Calculated properties

Within LAK, ThOTe in P4/nmm (remark: it relaxed far from the starting structure) is found to have a volume of the conventional unit cell (6 atoms) of 155.9 Å³. Within AM05, GaAlNSb in Pmm2 is found to have a volume of the conventional unit cell of 73.52 Å³ and a number of atoms in the cell of 4.